compound  symmetry  method  bulk over shear modulus  longitudinal sound speed [km/s]  transverse sound speed [km/s]  mean sound speed [km/s]  Debye temperature [K]  minimum lattice thermal conductivity [W/(m K)]
LaBi6O4(PO4)4  P-1  r2SCAN meta-GGA  1.79  4.20  2.38  2.64  327  0.86
SrFeGe  P4/nmm  r2SCAN meta-GGA  1.48  4.20  2.50  2.77  291  0.64